Task: estimate the MACE-MPA-0+D3(BJ) (machine-learned potential) result for Cl1 H2 Hg1 N1 [Pmma].
Answer: cell volume per atom 15.7 Å³/atom